Simulation summary

DFT (r2SCAN) gives Ir4NiW5 in P21/m a unit-cell volume of 290.6 Å³ and a number of atoms in the cell of 20.
AM05 predicts that Au3Ru in P-6m2 has a unit-cell volume (Z = 1) of 64.28 Å³ and a volume per atom of 16.07 Å³.
r²SCAN+rVV10 gives Pb3SrO4 in I4mm a unit cell volume (Z = 2) of 306.5 Å³ and a volume per atom of 19.16 Å³.
DFT-PBEsol gives Al4GaSb5 in Imm2 a volume of the conventional unit cell of 580.0 Å³ and a number of formula units Z of 2.
revPBE predicts that AgAu in P-6m2 has a volume of the unit cell of 37.14 Å³ and a number of formula units Z of 1.
SOGGA gives FeSi in P21/c a unit cell volume of 85.16 Å³ and a number of atoms in the cell of 8.
DFT-PBE predicts that hexagonal gallium mononitride has a cell volume V of 47.54 Å³, a number of atoms in the cell of 4 and a volume per atom of 11.89 Å³.
PBE+U gives BaVOF4 in Fdd2 a unit cell volume (Z = 16) of 1691 Å³.
DFT (r2SCAN) predicts that Sn4Rh in I41/amd has a volume of the conventional unit cell (Z = 4) of 488.8 Å³.
DFT (r2SCAN) gives TaTiNbN3 in I4mm a unit-cell volume of 123.8 Å³ and a number of formula units Z of 2.
r²SCAN-L gives NaCs2AsBr2Cl4 in I4/mmm a conventional cell volume of 608.7 Å³ and a number of formula units Z of 2.
DFT (LDA) gives CuRhMo2 in Pmmm a volume of the conventional unit cell (4 atoms) of 54.05 Å³.
hybrid DFT (HSE06) predicts that ordered LiTa0.25Nb0.75O3 in R3 has a cell volume V (hexagonal axes, 60 atoms) of 631.2 Å³.
DFT (r2SCAN) gives CdLaPS in R-3m a unit cell volume (hexagonal axes, Z = 6) of 601.5 Å³.
DFT (r2SCAN) predicts that Sr3SnSeS3 in Pmn21 has a volume of the unit cell (16 atoms) of 443.2 Å³.
r²SCAN+rVV10 gives Cs4RhSbCl12 in P4/mmm a conventional cell volume (18 atoms) of 527.0 Å³.
PET-OMAD-S (machine-learned potential) gives alpha-LiFeO2-type lithium indate a conventional cell volume of 175.2 Å³ and a number of atoms in the cell of 16.
DFT (r2SCAN) predicts that Os2CuBa3O9 in C2/m has a unit cell volume of 398.7 Å³, a number of atoms in the cell of 30 and a volume per atom of 13.29 Å³.
r²SCAN+rVV10 predicts that Cu4HfSc5 in P4/mmm has a unit cell volume (10 atoms) of 180.0 Å³.
MACE-MPA-0 (machine-learned potential) gives Pd3Si4 in R-3m a unit-cell volume (hexagonal axes) of 335.9 Å³, a number of atoms in the cell of 21 and a volume per atom of 16.00 Å³.
SevenNet-0 (machine-learned potential) predicts that ordered Sr0.5Ca0.5TaO3 in I-42m has a unit cell volume (20 atoms) of 260.8 Å³.
DFT (r2SCAN) gives Y6Ir3CoNi2Zn3 in Imm2 a conventional cell volume (Z = 2) of 575.1 Å³.
SevenNet-0 (machine-learned potential) gives CdLa3Y2 in P4/mmm a cell volume (Z = 1) of 203.3 Å³.
rev-vdW-DF2 predicts that MoS3 (molybdenum(VI) sulfide) in P4/ncc has a unit cell volume of 385.0 Å³ and a number of atoms in the cell of 16.
DFT (LDA) predicts that Al7Ag in Fmmm has a volume of the conventional unit cell of 509.3 Å³, a number of atoms in the cell of 32 and a volume per atom of 15.92 Å³.
DFT (LDA) predicts that Al4N3P in P3m1 has a conventional cell volume (Z = 1) of 98.05 Å³.
DFT-PBEsol predicts that HFeS2 in Cmcm (remark: doubtful) has a volume of the conventional unit cell (Z = 4) of 213.7 Å³.
PET-OMAD-S (machine-learned potential) gives ilmenite sodium metaantimonate in R-3 a cell volume (hexagonal axes, Z = 6) of 397.5 Å³.
MACE-MPA-0 (machine-learned potential) predicts that Ga3ScO6 in R3 has a conventional cell volume (hexagonal axes, Z = 3) of 314.4 Å³ and a volume per atom of 10.48 Å³.
hybrid DFT (HSE06) gives K2CdSbH in P21/m a conventional cell volume (10 atoms) of 293.6 Å³.
r²SCAN-L predicts that B2 CuPd has a cell volume (2 atoms) of 27.14 Å³.
DFT-PBEsol predicts that Lu2CuS4 in I4/mmm has a volume of the conventional unit cell of 262.7 Å³ and a number of formula units Z of 2.